Crystal  Symmetry  Theory  Result
β′-MoO3  P21/c  DFT-LDA  conventional cell volume 394.3 Å³; number of atoms in the cell 32
Heusler NbRu2Ga  Fm-3m  PET-OMAD-S (machine-learned potential)  unit-cell volume (Z = 4) 229.8 Å³
rhombohedral ordered Mg0.2Zn0.8Se  R3m  PET-MAD-S 1.6 (machine-learned potential)  unit cell volume (hexagonal axes, 30 atoms) 702.4 Å³
monoclinic HfS4V  P2/m  HSE06+D3(BJ)  cell volume 114.3 Å³; number of formula units Z 1